Simulation summary

Task: estimate the r2SCAN with HSE06 band edges result for a Cr atom occupying a Zn lattice site in beta-NaFeO2-type zinc germanium dinitride (μ$_{i}$ fixed by the host's decomposition phases).
Answer: formation energy with Fermi level at valence band top (charge +3) -1.28 eV, formation energy with Fermi level at valence band top (charge +2) -1.57 eV, formation energy with Fermi level at valence band top (charge +1) -0.30 eV, formation energy with Fermi level at valence band top (charge 0) 2.10 eV and formation energy with Fermi level at valence band top (charge -1) 5.74 eV

Q: What does PBEsol give for orthorhombic Pd$_{3}$Se$_{2}$ [Cmcm]?
A: The density is 9.448 g/cm³, the mean distance to the nearest neighbour is 2.553 Å, the lattice constant a is 3.569 Å, the lattice constant b is 12.13 Å, the lattice constant c is 7.751 Å and the mean distance from the Pd site to its first shell of neighbours is 2.752 Å.

Q: What does r2SCAN give for rhombohedral ZnSn(BO$_{3}$)$_{2}$ [R$\bar{3}$]?
A: The bulk over shear modulus is 2.19, the longitudinal sound speed is 7.24 km/s, the transverse sound speed is 3.86 km/s, the mean sound speed is 4.31 km/s, the Debye temperature is 603 K and the minimum lattice thermal conductivity is 1.8 W/(m K).

Task: estimate the r2SCAN result for orthorhombic Mo$_{5}$Cr$_{3}$ [Cmmm].
Answer: elastic constant (C11) 436 GPa, elastic constant (C12) 123 GPa, elastic constant (C13) 120 GPa, elastic constant (C22) 375 GPa, elastic constant (C23) 179 GPa and elastic constant (C33) 369 GPa

Task: estimate the r2SCAN+rVV10 result for triclinic C$_{12}$H$_{12}$F$_{6}$N$_{4}$Si [P$\bar{1}$].
Answer: bulk modulus 28 GPa

Q: What does r2SCAN+U give for monoclinic Cs$_{2}$NpV$_{3}$F$_{12}$ [C2/m]?
A: The plasma frequency is 0.55 eV, the rms Fermi velocity is 0.67 ×10⁵ m/s, the resistivity times mean free path is 119 ×10⁻¹⁶ Ω m², the lowest plasma frequency is 0.17 eV, the highest plasma frequency is 0.78 eV and the resistivity times mean free path along best axis is 62.3 ×10⁻¹⁶ Ω m².

Task: estimate the r2SCAN shifted to the HSE06 gap+SOC result for rhombohedral Na$_{2}$PbUO$_{6}$ [R3].
Answer: calculated onset above band gap 0.19 eV, onset of direct absorption at 10 per μm 3.41 eV, direct absorption at 589 nm 0.00 per μm and efficiency of an ideal solar cell 0.5 μm thick by direct absorption 5.8 %

Q: What does r2SCAN give for Ti3Nb2C4 [C2/m]?
A: The rms displacement along one axis at 0 K (Ti) is 0.036 Å, the rms displacement along one axis at 0 K (Nb) is 0.031 Å and the rms displacement along one axis at 0 K (C) is 0.050 Å.

Q: What does r2SCAN give for orthorhombic La$_{7}$In$_{3}$N$_{2}$ [Cmmm]?
A: The unscreened plasma energy of free electrons is 2.76 eV, the least unscreened plasma energy over polarisations is 2.25 eV, the lowest plasmon is 11.18 eV, the plasmonic quality −ε1/ε2 at 633 nm is 0.29, the sunlight absorbed by an opaque piece is 44 % and the daylight through a 10 nm film is 30 %.

Q: What does r2SCAN give for monoclinic Cu$_{3}$Ag$_{2}$Al$_{2}$ [C2/m]?
A: The plasma frequency is 7.20 eV, the rms Fermi velocity is 10.5 ×10⁵ m/s, the resistivity times mean free path is 10.4 ×10⁻¹⁶ Ω m², the lowest plasma frequency is 7.04 eV, the highest plasma frequency is 7.31 eV and the resistivity times mean free path along best axis is 10.1 ×10⁻¹⁶ Ω m².

Task: estimate the MACE-MPA-0+D3(BJ) (machine-learned potential) result for trigonal Hg$_{2}$Mg$_{4}$S$_{3}$Se$_{3}$ [P3m1].
Answer: energy of formation -1.0 eV/atom

Task: estimate the r2SCAN result for the orthorhombic Sr$_{3}$In$_{2}$Ge (0 2 1) surface [Cmcm] (outermost layer Sr, subsurface SrGe and In).
Answer: tensile surface stress averaged over directions 0.3 N/m